CsBrCl4 [P-1] was studied in r²SCAN+rVV10 with independent particles and HSE06's gap, where its IPA optical dielectric constant equals 3.86, its Abbe number equals 13.3, its spread in the absorption edge across light polarizations equals 0.23 eV and its absorption coefficient at 589 nm equals 0.00 per μm.
Within r²SCAN+U, Nd2MnMoO6 (neodymium manganese molybdenum oxide) [P21/c] is found to have a ρ of 6.88 g/cc and a decomposition energy ΔEd (compound minus competing phases) of 12 meV per atom.
B2SeS [R3m] was studied in r²SCAN+rVV10, where its net spin moment equals 0.00 μB/atom.
TiTaWAl5 [P4/mmm] was studied in r²SCAN, where its formation energy equals -0.26 eV atom⁻¹.
Within GGA-PBEsol, Cs2HF [R-3m] is found to have a static dielectric constant ε0 of 9.5.
(P, O)-codoped MoS2 (10^19.2 and 10^16.6 cm⁻³, respectively) grown at 1100 °C with anion share 0.55 under a hydrogen partial pressure of 10^−4 bar and post-annealed at 600 °C was studied in r²SCAN (remark: hydrogen from H2 or its compound with the anion, whichever gives it the lower chemical potential; an upper limit), where its log10 of the compensating charge density in e/cm³ equals 12.
ZrPtGe (zirconium platinum germanide) [Pnma] was studied in r²SCAN+D4, where its net spin moment equals 0.00 μB/atom.
L12 In3Sc was studied in GGA-PBE (remark: doubtful: it includes the strain energy of another functional's geometry), where its formation energy equals -0.29 eV atom⁻¹.
ZnAl2S4 [I-4] was studied in DD-RSH-CAM with spin-orbit coupling, where its computed Eg equals 5.01 eV. Measurements on ZnAl2S4 (layered hexagonal) find a band gap of 4.36 eV.
lead sulfide [Immm] was studied in G0W0 from r²SCAN (with r²SCAN's spin-orbit coupling added), where its computed direct bandgap Eg,dir (G0W0 with SOC) equals 1.14 eV and its computed energy difference between the lowest direct and fundamental quasiparticle gaps (G₀W₀ including spin–orbit coupling) equals 0.00 eV.
SiO2 [Cc] (at 9 GPa) was studied in GGA-PBE, where its computed Eg equals 6.36 eV. Experimentally, SiO2 (phase not stated) at ambient pressure has a band gap of 9.0 eV (300 K).
Au2InBi [P-6m2] was studied in r²SCAN, where its net spin moment equals 0.00 μB/atom.
GaAlN2 (gallium aluminum nitride) [P3m1] (biaxially strained by -1% in the (11-20) plane) was studied in PBE+D3, where its orientationally averaged effective hole mass (harmonic average) equals 0.671 m₀, its strain energy per atom equals 2.778 meV per atom and its ⟨σ∥⟩ (tension positive) equals -3.971 GPa.
Re6PdAl3 [P4/mmm] was studied in GGA-PBE, where its net spin moment equals 0.00 μB/atom.
V2O5 [C2/m] was studied in r²SCAN+rVV10, where its formation energy equals -2.46 eV atom⁻¹. In experiments on V2O5 (Pmmn), the formation enthalpy is -1558 kJ/mol (298 K).
LiIrGe (lithium iridium germanide) [P4/nmm] was studied in GGA-PBEsol, where its ρ equals 9.18 g/cc and its DOS at EF equals 0.27 per eV per atom.